We ran r2SCAN on TaV2O6 [P42/mnm] and found that its magnetic moment is 3.00 μB/formula unit.